Calculated properties

Within DFT (r2SCAN), cubic Al₈Ir₄Fe₃ in Pm3̄m, cubic is found to have a N(E_F) with SOC of 0.35 per eV per atom and a cohesive energy with SOC of 5.23 eV atom⁻¹.
Within DFT (r2SCAN), CaPt2Si in Pnma is found to have a N(E_F) with SOC of 0.33 per eV per atom and a cohesive energy with SOC of 5.25 eV atom⁻¹.
orthorhombic Y₄GaCBi in Cmcm, orthorhombic was studied in DFT (r2SCAN), where its N(E_F) with SOC equals 0.12 per eV per atom.
Within DFT (r2SCAN), V4WFe in P4/mmm is found to have a N(E_F) with SOC of 0.69 per eV per atom and a cohesive energy with SOC of 5.20 eV atom⁻¹.
Within DFT (r2SCAN), cubic SnZnPt in F4̄3m, cubic is found to have a N(E_F) with SOC of 0.37 per eV per atom.
Cu6Au5Si in Immm was studied in DFT (r2SCAN), where its N(E_F) with SOC equals 0.27 per eV per atom.
Within DFT (r2SCAN), hexagonal NiHfP in P6̄m2, hexagonal is found to have a N(E_F) with SOC of 0.55 per eV per atom and a cohesive energy with SOC of 5.81 eV atom⁻¹.
Within DFT (r2SCAN), monoclinic Pb₈CdK₆ in C2/m, monoclinic is found to have a N(E_F) with SOC of 0.06 per eV per atom.
Within DFT (r2SCAN), Ba2Ir2In in C2/c is found to have a N(E_F) with SOC of 0.50 per eV per atom.
Within DFT (r2SCAN), tetragonal SnRh₉Hf₂ in P4/mmm, tetragonal is found to have a N(E_F) with SOC of 0.75 per eV per atom.
Sc4GeTe3 in I4/mmm was studied in DFT (r2SCAN), where its N(E_F) with SOC equals 0.48 per eV per atom.
orthorhombic InAuMnTe₃ in Pnma, orthorhombic was studied in r²SCAN+rVV10, where its N(E_F) with SOC equals 0.28 per eV per atom.
Within DFT (r2SCAN), monoclinic Ru₆WV₅ in P2/m, monoclinic is found to have a N(E_F) with SOC of 0.72 per eV per atom and a cohesive energy with SOC of 5.82 eV atom⁻¹.
orthorhombic Cr₂BiCaO₆ in Pmn2₁, orthorhombic was studied in r²SCAN+U, where its N(E_F) with SOC equals 0.16 per eV per atom.
Within DFT (r2SCAN), tetragonal Sn₂RuCoLa₆ in I4/mmm, tetragonal is found to have a N(E_F) with SOC of 0.60 per eV per atom.
Within r²SCAN+rVV10, tetragonal Bi₂InMg in P4/mmm, tetragonal is found to have a N(E_F) with SOC of 0.50 per eV per atom.